According to BLYP, hydrophilite (CaCl2) has a calculated band gap E_g of 5.24 eV. In the lab, it shows a band gap of 10.5 eV (single crystal, XPS and quantum yield). According to HSE06 hybrid DFT, tetragonal Eu2KCsSb2 (space group P4mm) has a calculated band gap E_g of 1.29 eV. At the r2SCAN meta-GGA level, TaMoNi14 (space group P4/mmm) shows a calculated band gap E_g of 0.00 eV. At the GW (G₀W₀@r²SCAN) level, orthorhombic AlMgON (space group Pca2_1) shows a calculated band gap E_g of 5.34 eV. At the HSE06 hybrid DFT level, orthorhombic CoLi3O4 (space group Cmmm) (lattice parameters set to Li3IrO4 values) shows a calculated band gap E_g of 0.94 eV. According to optB88-vdW, SrRh2P2 (space group P3221) (remark: doubtful: the gap is so narrow that the bands may be crossed or inverted) has a calculated band gap E_g of 0.06 eV. At the HSE06 hybrid DFT level, trigonal TaHf2C3 (space group P-3m1) shows a calculated band gap E_g of 0.00 eV. According to HSEsol, brownmillerite-type Co2Sr2O5 (space group Ima2) has a calculated band gap E_g of 2.59 eV. According to GGA-PBEsol, tetragonal Rh3ScY2 (space group P4/mmm) has a calculated band gap E_g of 0.00 eV. At the HSE06 hybrid DFT level, a sheet of tetragonal SnNi5Se2 (space group I4/mmm) (1-layer slab) shows a calculated band gap E_g of 0.00 eV. According to HSE06 hybrid DFT, orthorhombic Cd3MgTe4 (space group Pmm2) has a calculated band gap E_g of 1.89 eV. According to HSE06 hybrid DFT, monoclinic Os2MgO6 (space group C2/m) has a calculated band gap E_g of 1.99 eV.